Within r²SCAN, cubic ScZrFeNi in #216 is found to have a site moments (Sc) of -0.21 μB, a site moments (Zr) of -0.25 μB, a site moments (Fe) of 1.54 μB and a site moments (Ni) of 0.56 μB.

Within r²SCAN, orthorhombic Ni$_5$IrZn$_6$ in #65 is found to have a states at Fermi level with spin-orbit coupling of 0.42 per eV per atom and a cohesive energy with spin-orbit coupling of 3.42 eV/atom.